Computed values

Formula; Symmetry; System; Theory; Remark; Result; observed
wurtzite BeTe; P63mc; interstitial Be; DD-RSH-CAM; -; "(2+/+) level relative to the valence band maximum 1.39 eV; (2+/+) level's depth below the conduction band minimum 1.76 eV; (+/0) level relative to the valence band maximum 1.77 eV; (+/0) level's depth below the conduction band minimum 1.38 eV; (0/-) level relative to the valence band maximum 2.29 eV; (0/-) level's depth below the conduction band minimum 0.86 eV"; -
c-silicon; -; defect pair of substitutional bismuth and a carbon interstitial; r2SCAN; the host may rearrange around Bi_Si–C_i(0); (+/0) level relative to the valence band maximum 0.36 eV; -
Pb4Zr3TiO12; P1; N on O's site, site 1a at 0.03 0.38 0.02; DD-RSH-CAM; further charges may be stable; "(3+/-) level relative to the valence band maximum 1.74 eV; (3+/-) level's depth below the conduction band minimum 2.70 eV"; -
Sr₇GeN₆; Pbcn, no. 60; strontium self-interstitial; HSE06; further charges may be stable; "(2+/+) level relative to the valence band maximum 2.10 eV; (2+/+) level's depth below the conduction band minimum 0.05 eV; (+/0) level relative to the valence band maximum 2.14 eV; (+/0) level's depth below the conduction band minimum 0.01 eV"; -
zinc-blende GaP; F-43m; S on P's site; r2SCAN with HSE06 band edges; -; "(+/0) level relative to the valence band maximum 2.26 eV; (+/0) level's depth below the conduction band minimum 0.01 eV"; "GaP (F-43m): defect level below the conduction band 110.5 meV, or 0.1105 eV (for S, donor, P site, optical, infrared absorption); GaP (zincblende, F-43m): defect level below the conduction band 0.104 eV (for S, donor, P site)"
Au3SnP7; P21/m; Se on P's site, site 4f at 0.28 0.09 0.2; DD-RSH-CAM; -; "(+/0) level relative to the valence band maximum 0.38 eV; (+/0) level's depth below the conduction band minimum 0.01 eV"; -
calcium thiocyanate; C2/c, no. 15; europium on the calcium site; r2SCAN with HSE06 band edges; -; "(+/0) level relative to the valence band maximum 1.14 eV; (+/0) level's depth below the conduction band minimum 3.46 eV"; -
Zn4BeS5; I-4m2; F on S's site, site 2c at 0 0.5 0.25; HSE06; -; "(+/-) level relative to the valence band maximum 2.56 eV; (+/-) level's depth below the conduction band minimum 1.20 eV"; -
kyawthuite (bismuth antimonate); C2/c, no. 15; tungsten on the antimony site; DD-RSH-CAM; -; "(+/0) level relative to the valence band maximum 3.59 eV; (0/-) level relative to the valence band maximum 4.44 eV"; -
HgCd₂Te₂Se; Cmc2₁, no. 36; indium on the cadmium site; r2SCAN+rVV10 with HSE06 band edges; -; "(+/0) level relative to the valence band maximum 1.00 eV; (+/0) level's depth below the conduction band minimum 0.01 eV"; -
boron nitride; F4̄3m, no. 216; defect pair of carbon on the boron site and sulfur on the nitrogen site; PBE0; "C_B–S_N(0) can rearrange into a lower defect; C_B–S_N(-2) can rearrange into a lower defect; C_B–S_N(-2) has rearranged away from the named sites; C_B–S_N can rearrange into a lower defect"; (0/2-) level relative to the valence band maximum 6.01 eV; -
BaSn₂O₂(OH)₂; P2₁/m, no. 11; chlorine on the oxygen site, site multiplicity 2, Wyckoff letter e, coordinates 0.53 0.25 0.36; HSE06; -; "(+/-) level relative to the valence band maximum 1.95 eV; (+/-) level's depth below the conduction band minimum 0.70 eV"; -
trigonal cesium bismuth bromide; -; lead on the bismuth site; HSE06; -; "(+/0) level relative to the valence band maximum 0.47 eV; (+/0) level's depth below the conduction band minimum 2.67 eV; (0/-) level relative to the valence band maximum 0.84 eV; (0/-) level's depth below the conduction band minimum 2.29 eV"; -
Ag₂Al₂Se₃S; C2, no. 5; fluorine on the sulfur site; HSE06; -; "(+/-) level relative to the valence band maximum 1.89 eV; (+/-) level's depth below the conduction band minimum 0.61 eV"; -
Ag₂Ti₄O₉; C2/m, no. 12; silver on the titanium site, 4i Wyckoff site with reduced coordinates (0.3, 0, 0.61); r2SCAN with HSE06 band edges; further charges may be stable; "(2-/3-) level relative to the valence band maximum 1.12 eV; (2-/3-) level's depth below the conduction band minimum 2.05 eV"; -
a-In–Ga–Zn–O (14.3 at.% In, 14.3 at.% Ga, 14.3 at.% Zn and 57.1 at.% O); -; carbon on the zinc site, arithmetic mean over sites; HSE06; "this method failed its lab check; a learned potential made the glass; often metastable"; "(2+/0) level relative to the valence band maximum 3.07 eV; (2+/0) level's depth below the conduction band minimum -0.40 eV"; -
strontium lanthanum gallate; I4mm, no. 107; magnesium on the gallium site; r2SCAN with HSE06 band edges; further charges may be stable; "(0/-) level relative to the valence band maximum 0.90 eV; (0/-) level's depth below the conduction band minimum 3.89 eV"; -
Ca₄NiO₆; R3̄c, no. 167; nitrogen on the oxygen site; r2SCAN with HSE06 band edges; -; "(+/0) level relative to the valence band maximum 1.20 eV; (+/0) level's depth below the conduction band minimum 1.84 eV; (0/-) level relative to the valence band maximum 2.43 eV; (0/-) level's depth below the conduction band minimum 0.61 eV"; -
ordered Mg₀.₇₅Zn₀.₂₅S; P4̄3m, no. 215; sulfur vacancy; DD-RSH-CAM; further charges may be stable; "(2+/0) level relative to the valence band maximum 2.88 eV; (2+/0) level's depth below the conduction band minimum 2.22 eV; (0/-) level relative to the valence band maximum 4.70 eV; (0/-) level's depth below the conduction band minimum 0.41 eV; (-/2-) level relative to the valence band maximum 5.10 eV; (-/2-) level's depth below the conduction band minimum 0.00 eV"; -
tin niobate; C2/c, no. 15; tungsten on the niobium site; HSE06; further charges may be stable; "(+/0) level relative to the valence band maximum 1.91 eV; (+/0) level's depth below the conduction band minimum 0.60 eV"; -
beryllium carbide; Fm3̄m, no. 225; lithium on the beryllium site; HSE06; -; "(0/-) level relative to the valence band maximum 0.05 eV; (0/-) level's depth below the conduction band minimum 1.86 eV"; -
Cu3SbSe3; Pnma; Sb on Cu's site, site 4c at 0.21 0.25 0.05; HSE06; further charges may be stable; "(2+/0) level relative to the valence band maximum 0.50 eV; (2+/0) level's depth below the conduction band minimum 0.82 eV; (0/-) level relative to the valence band maximum 1.03 eV; (0/-) level's depth below the conduction band minimum 0.29 eV"; -
La2ZnTiO6; P21/c; F on O's site, site 4e at 0.34 0.22 0.04; HSE06; further charges may be stable; "(+/0) level relative to the valence band maximum 3.82 eV; (+/0) level's depth below the conduction band minimum 0.87 eV"; -
SnTa₂O₆; C2/c, no. 15; indium on the tin site; DD-RSH-CAM; -; "(+/0) level relative to the valence band maximum 1.21 eV; (+/0) level's depth below the conduction band minimum 2.28 eV; (0/-) level relative to the valence band maximum 1.63 eV; (0/-) level's depth below the conduction band minimum 1.86 eV"; -